Computed values

La4Sn3 in I-43d by hybrid DFT (HSE06) -> magnetic moment 0.00 μB/formula unit
Na2OsSbO6 in R32 by r2SCAN+rVV10 -> total spin moment 0.00 μB/formula unit